First-principles data

* InFe$_{5}$ in P$\bar{3}$m1, trigonal: LDA (remark: another spin order may be lower) total magnetic moment 11.88 μB per formula unit
* Ga$_{2}$O$_{2}$NCl$_{5}$ in P$\bar{1}$, triclinic: r²SCAN+rVV10 total magnetic moment 0.00 μB per formula unit